First-principles data

Within r2SCAN meta-GGA, TiVW (Imma) is found to have a theoretical VBM–CBM gap of 0.00 eV.